We ran r²SCAN+rVV10 on orthorhombic SrCaZnSbAs [Cmc21, No. 36] and found that its computed volume deformation potential of the minimum direct band gap is -1.46 eV and its bulk modulus (K) is 45.4 GPa. We ran r²SCAN on tetragonal MgZrWO6 [P42nm, No. 102] and found that its computed volume deformation potential of the minimum direct band gap is -3.09 eV and its bulk modulus (K) is 179 GPa.